Simulation summary

We ran r²SCAN with HSE06 band edges on the La<sub>Hg</sub> defect in Cu<sub>2</sub>HgIn<sub>2</sub>S<sub>5</sub> (Cm, No. 8) (under the most favorable growth conditions for the defect) and found that its formation energy with the Fermi level at midgap is 1.47 eV.
When CeCdBi<sub>2</sub> (I4/mmm, No. 139) is calculated with r²SCAN+rVV10, the formation energy per atom is -0.55 eV atom⁻¹.
We ran r²SCAN+U on BaFeRhO<sub>6</sub> (P312, No. 149) (remark: without LO-TO splitting) and found that its highest optical phonon frequency at Γ is 660 cm-1.
When the (130) facet of Sc<sub>3</sub>IrZn<sub>2</sub> (Cmmm, No. 65) (3 Sc termination above IrZn<sub>2</sub> and, on the other side, IrZn<sub>2</sub> termination above 3 Sc) is calculated with r2SCAN, the mean specific surface energy is 1.81 J m⁻² and the directionally averaged mean tensile surface stress f is 1.1 N/m.
When Ag<sub>2</sub>AuVSe<sub>4</sub> (P-42m, No. 111) is calculated with SCAN+rVV10, the theoretical energy gap is 0.71 eV.
We ran r2SCAN on Fe<sub>6</sub>Ge<sub>2</sub>Si (P-62m, No. 189) and found that its one-dimensional rms displacement of Fe atoms at 298 K is 0.078 Å, its one-dimensional rms displacement of Ge atoms at 298 K is 0.075 Å and its one-dimensional rms displacement of Si atoms at 298 K is 0.073 Å.
When the (107) facet of Ca<sub>2</sub>Cu<sub>6</sub>P<sub>5</sub> (I4/mmm, No. 139) (Cu termination above CuP) is calculated with r2SCAN, the surface formation energy is 0.63 J m⁻².
When CaTiSeO<sub>6</sub> (P312, No. 149) is calculated with r2SCAN, the average volume per atom is 12.1 Å3/atom.
We ran r²SCAN+rVV10 on K<sub>4</sub>SiS<sub>4</sub> (P4<sub>2</sub>/nmc, No. 137) and found that its formation energy per atom is -1.37 eV atom⁻¹.
We ran r²SCAN+rVV10 on fibrous red phosphorus (P) and found that its phonon contribution to the Helmholtz free energy (T = 50 K) is 54 meV atom⁻¹, its phonon contribution to the Helmholtz free energy (T = 100 K) is 52 meV atom⁻¹, its phonon contribution to the Helmholtz free energy (T = 200 K) is 41 meV atom⁻¹, its phonon contribution to the Helmholtz free energy (T = 298 K) is 21 meV atom⁻¹, its phonon contribution to the Helmholtz free energy (T = 600 K) is -77 meV atom⁻¹ and its phonon contribution to the Helmholtz free energy (T = 1000 K) is -264 meV atom⁻¹.
When Mg2Zn3S4Se (Imm2) is calculated with PET-OMat-S (machine-learned potential), the average volume per atom is 22.0 Å3/atom.
We ran r2SCAN on Ca<sub>2</sub>Zn (I4/mmm, No. 139) and found that its reflectance at a wavelength of 450 nm is 51 %, its reflectance at a wavelength of 550 nm is 75 %, its reflectance at a wavelength of 633 nm is 78 % and its reflectance at a wavelength of 650 nm is 79 %.
When NbSe<sub>5</sub> (Cmcm, No. 63) is calculated with r²SCAN+rVV10, the resistivity × MFP, worst axis is 370 ×10⁻¹⁶ Ω m².
When YMg<sub>11</sub>Cu (C2/m, No. 12) is calculated with r2SCAN, the abs. cross section per particle volume (small sphere in water, 400–700 nm) is 10 μm²/μm³ and the abs. cross section per particle volume (small sphere in water, 700–1350 nm) is 3.1 μm²/μm³.
When La<sub>2</sub>NiIr<sub>3</sub>Ge<sub>4</sub> (P-4m2, No. 115) is calculated with r2SCAN, the theoretical energy gap is 0.00 eV.
When PtBi<sub>5</sub> (Cm, No. 8) is calculated with r²SCAN+rVV10, the hyperbolic bandwidth is 0.00 eV and the mean ε2 over 800–2500 nm (interband only, no Drude term) is 67.